Computed values

Within r²SCAN, Co2PdPt (P4/mmm) is found to have a net moment of 1.25 μB/atom.
Within HSE06, MgSn2O5 (Cmcm, #63) is found to have a net moment of 0.00 μB/atom.
Within r²SCAN, V4Fe5Ga (P4/mmm, #123) is found to have a net moment of 0.00 μB/atom.
Within r²SCAN, ZrAg2 (Cmcm, #63) is found to have a net moment of 0.00 μB/atom.
Within r2SCAN+rVV10, ScAlTe (P4/nmm, #129) (remark: the magnetic order is undecided) is found to have a net moment of 0.00 μB/atom.
Within r²SCAN, Ba3CrN3 (Cmcm, #63) is found to have a net moment of 0.00 μB/atom.
Within r²SCAN, LaRuSi3 (I4mm, #107) is found to have a net moment of 0.00 μB/atom.
Within r2SCAN+U, Cs2SrU2O7 (I4/mmm, #139) is found to have a net moment of 0.00 μB/atom.